Calculated properties

Q: What does DFT-PBEsol give for Sn2Pt3Li (P6/mmm)?
A: The electrical resistivity of a square nanowire 8 nm wide at 300 K is 8.2 uOhm cm.

Q: What does DFT-PBEsol give for ordered PdCd0.5Zn0.5 (P4/mmm)?
A: The electrical resistivity of a square nanowire 8 nm wide at 300 K is 14.1 uOhm cm.

Task: estimate the DFT-PBEsol result for RhRuBaB2 (I-4m2).
Answer: electrical resistivity of a square nanowire 8 nm wide at 300 K 47.5 uOhm cm

Q: What does DFT-PBEsol give for Ga2CuTi (P4/mmm)?
A: The electrical resistivity of a square nanowire 8 nm wide at 300 K is 20.4 uOhm cm.

Task: estimate the DFT-PBEsol result for LuScAs2 (R-3m).
Answer: electrical resistivity of a square nanowire 8 nm wide at 300 K 66.5 uOhm cm

Task: estimate the DFT-PBEsol result for Ba2Cu2I (P-6m2).
Answer: electrical resistivity of a square nanowire 8 nm wide at 300 K 52.1 uOhm cm

Q: What does DFT-PBEsol give for ZrGa3 (I4/mmm)?
A: The electrical resistivity of a square nanowire 8 nm wide at 300 K is 29.6 uOhm cm.

Task: estimate the DFT-PBEsol result for ordered NiGa0.5Al0.5 (Fm-3m).
Answer: electrical resistivity of a square nanowire 8 nm wide at 300 K 18.4 uOhm cm

Q: What does DFT-PBEsol give for Li2NaS (P-3m1)?
A: The electrical resistivity of a square nanowire 8 nm wide at 300 K is 46.7 uOhm cm.

Task: estimate the DFT-PBEsol result for KNaGa2Al2 (P4mm).
Answer: electrical resistivity of a square nanowire 8 nm wide at 300 K 45.2 uOhm cm

Q: What does DFT-PBEsol give for InTiZr2 (P4/mmm)?
A: The electrical resistivity of a square nanowire 8 nm wide at 300 K is 52.0 uOhm cm.

Task: estimate the DFT-PBEsol result for ZnCuNi (Pmm2).
Answer: electrical resistivity of a square nanowire 8 nm wide at 300 K 12.2 uOhm cm

Task: estimate the DFT-PBEsol result for rutile-type IrO2.
Answer: electrical resistivity of a square nanowire 8 nm wide at 300 K 19.2 uOhm cm

Q: What does DFT-PBEsol give for LaPd2Si2 (I4/mmm)?
A: The electrical resistivity of a square nanowire 8 nm wide at 300 K is 18.5 uOhm cm.

Task: estimate the DFT-PBEsol result for Al3Au3Os2 (P4/mmm).
Answer: electrical resistivity of a square nanowire 8 nm wide at 300 K 19.0 uOhm cm

Task: estimate the DFT-PBEsol result for CuCa (P63/mmc).
Answer: electrical resistivity of a square nanowire 8 nm wide at 300 K 21.4 uOhm cm

Q: What does DFT-PBEsol give for RhRbP (P4/nmm)?
A: The electrical resistivity of a square nanowire 8 nm wide at 300 K is 35.8 uOhm cm.

Task: estimate the DFT-PBEsol result for Ag5Sr (P6/mmm).
Answer: electrical resistivity of a square nanowire 8 nm wide at 300 K 12.5 uOhm cm

Q: What does DFT-PBEsol give for Ca2N (P-3m1)?
A: The electrical resistivity of a square nanowire 8 nm wide at 300 K is 26.7 uOhm cm.

Q: What does DFT-PBEsol give for Sc2NSe (P63/mmc)?
A: The electrical resistivity of a square nanowire 8 nm wide at 300 K is 28.2 uOhm cm.

Task: estimate the DFT-PBEsol result for MoTiC2 (P63/mmc).
Answer: electrical resistivity of a square nanowire 8 nm wide at 300 K 90.3 uOhm cm

Task: estimate the DFT-PBEsol result for SnZr7 (P4/mmm).
Answer: electrical resistivity of a square nanowire 8 nm wide at 300 K 93.6 uOhm cm

Q: What does DFT-PBEsol give for CsCl-type Mg0.5Hg0.5?
A: The electrical resistivity of a square nanowire 8 nm wide at 300 K is 13.3 uOhm cm.

Q: What does DFT-PBEsol give for CdTi2C MAX phase?
A: The electrical resistivity of a square nanowire 8 nm wide at 300 K is 21.0 uOhm cm.